Computed values

## HfSiO4 (space group I41/amd), vacancy of Hf next to a vacancy of O
HSE results
remark: the host may rearrange around v_Hf–v_O(+2)
pairing energy for (V_Hf-V_O)⁺² formed from V_Hf⁰ + V_O⁺² (positive if bound): 1.82 eV

## YMgInS4 (space group Imma, orthorhombic), mobile holes (h⁺)
HSE06 + SOC results
peak relaxation-time-normalized power factor at 300 K with S at least 100 μV K⁻¹ in absolute value: 12 ×10¹⁰ W/(m K² s)

## Hf8Rh2AgAu (space group I4/mmm)
r²SCAN results
lowest ω_opt(Γ) (< 0 if imaginary): 56.09 cm-1

## Mo2Cr3B4 (space group P21/c, monoclinic)
r²SCAN results
bulk modulus under hydrostatic loading: 288 GPa

## Ag4Si2TeSSe4 (space group Pmc21), 2 + 2 superlattice
GGA-PBEsol results
ΔHf: -0.20 eV per atom

## YAgSSe (space group R-3m, rhombohedral)
r²SCAN results
conduction-band effective mass: 0.34 m_e

## GaP, evaluated at temperature T = 600 K
r²SCAN results
lattice contribution to the thermal conductivity: 42 W/mK
lattice thermal conductivity without isotope scattering: 44 W/mK
lattice contribution to the thermal conductivity with 100 nm grains: 15 W/mK
lattice heat diffusivity: 21 mm²/s
isochoric heat capacity Cv: 1.97 MJ/(m³ K)
anharmonic phonon linewidth as a percentage of phonon frequency (weighted by heat capacity): 1.4

## PbC10N2H8Br2 (space group C2/m, monoclinic)
r²SCAN+rVV10 shifted to the HSE06 gap results
n (λ = 589 nm, E at 29° to c): 1.80
nb(589 nm): 2.07
refractive index at 589 nm for light polarized at 22° to a: 2.09

## CaAu4P2 (space group R-3m, rhombohedral)
HSE results
electronic DOS in a window of about ±0.2 eV centered on the Fermi energy: 0.103 states/eV per atom

## ZrS3 (space group Cmcm, orthorhombic)
r²SCAN+rVV10 shifted to the HSE06 gap results
refractive index n along [100] at λ = 589 nm: 2.95
nb(589 nm): 2.74
RI at 589 nm (along c): 3.11

## RbVCl6 (space group C2/c)
r²SCAN results
high-frequency dielectric constant ε∞ (r2SCAN): 5.46

## BaZrN2 (space group P4/nmm, tetragonal), conduction-band electrons
HSE06 + SOC results
thermoelectric power at 900 K and a carrier density of 1e+18 cm⁻³: -555 μV K⁻¹
thermoelectric power at 900 K and a carrier density of 1e+19 cm⁻³: -357 μV K⁻¹
thermoelectric power at 900 K and a carrier density of 1e+20 cm⁻³: -162 μV K⁻¹

## RbCd2InCl6 (space group C2/c, monoclinic)
r²SCAN+rVV10 results
ΔHf: -1.47 eV per atom

## Cs5AgO2Te (space group P4/mmm, tetragonal)
MACE-MPA-0 (machine-learned potential) results
ΔHf: -1.03 eV per atom

## EuAgSF (space group P4/nmm, tetragonal)
SevenNet-0 (machine-learned potential) results
ΔHf: -1.98 eV per atom

## Mg2RuSi2 (space group Immm, orthorhombic)
r²SCAN results
ΔHf: -0.32 eV per atom